At the SCAN+rVV10 level, GeSSe (space group P63mc) shows a conventional cell volume of 128.1 Å³ and a number of atoms in the cell of 6.
According to PBE+D3(BJ), Nb2W2SSe7 (space group Pm) has a unit cell volume of 242.0 Å³, a number of formula units Z of 1 and a volume per atom of 20.17 Å³.
According to PET-OMAD-S (machine-learned potential), PtPdAgMg (space group Pmmm) has a volume of the conventional unit cell (Z = 1) of 61.69 Å³ and a volume per atom of 15.42 Å³.
At the HISS level, As2Te2Se (space group Immm) shows a cell volume V of 258.5 Å³ and a number of formula units Z of 2.
According to DFT (PBEsol), Sc8Ru2LiZn (space group I4/mmm) has a volume of the unit cell of 473.4 Å³ and a number of formula units Z of 2.
According to PET-MAD-S 1.6 (machine-learned potential), YSc4GaN6 (space group Cmmm) has a unit cell volume (Z = 2) of 280.3 Å³ and a volume per atom of 11.68 Å³.
At the r2SCAN+U level, K3WF7 (space group Cm) shows a conventional cell volume of 372.5 Å³ and a number of formula units Z of 2.
At the HSE06 hybrid DFT level, YTiNbIr2 (space group I-4m2) shows a cell volume of 196.4 Å³, a number of atoms in the cell of 10 and a volume per atom of 19.64 Å³.
According to MEAM (force field), 51R-SiC has a unit cell volume (hexagonal axes) of 1056 Å³ and a number of atoms in the cell of 102.
According to r2SCAN meta-GGA, B2 RhAl has a volume of the unit cell (Z = 1) of 26.40 Å³.
According to DFT (PBEsol), kotulskite (PdTe) (space group P63/mmc) has a unit-cell volume (Z = 2) of 84.09 Å³.
According to r2SCAN+rVV10, LiPbCl3 (space group Pnma) has a cell volume V of 470.6 Å³, a number of formula units Z of 4 and a volume per atom of 23.53 Å³.
According to r2SCAN meta-GGA, LiRhGeO4 (space group Imma) has a cell volume (28 atoms) of 290.6 Å³.
According to r2SCAN meta-GGA, Cs4BaP (space group P4/nmm) has a unit-cell volume of 954.8 Å³ and a number of formula units Z of 2.
According to DFT (PBEsol), fcc La (space group Fm-3m) has a cell volume of 133.2 Å³, a number of atoms in the cell of 4 and a volume per atom of 33.31 Å³.
According to DFT (PBEsol), Mo3Al (space group Fm-3m) has a unit-cell volume of 241.1 Å³ and a number of atoms in the cell of 16.
At the r2SCAN meta-GGA level, Cs2RbNa(O2)2 (space group C2) shows a cell volume of 362.9 Å³ and a number of formula units Z of 2.
According to HSEsol, Mg3V2O8 (space group Cmce) has a cell volume (Z = 4) of 559.0 Å³ and a volume per atom of 10.75 Å³.
According to r2SCAN+rVV10, Ba4Pt2HfTiO12 (space group R3m) has a unit cell volume (hexagonal axes) of 848.4 Å³ and a number of atoms in the cell of 60.
According to r2SCAN+rVV10, Na2MgNi6O14 (space group C2) has a cell volume (Z = 4) of 945.8 Å³ and a volume per atom of 10.28 Å³.
According to r2SCAN meta-GGA, HfTi2Ga2 (space group P4/mbm) has a unit cell volume of 170.8 Å³ and a number of atoms in the cell of 10.
According to r2SCAN+rVV10, ScTaN2 (space group P63/mmc) has a conventional cell volume (8 atoms) of 85.28 Å³.
According to DFT (PBE), beta-CoAl has a unit cell volume of 23.18 Å³ and a number of formula units Z of 1.
According to r2SCAN+rVV10, Tb4AlTe3 (space group P2/c) has a unit cell volume (Z = 2) of 464.0 Å³.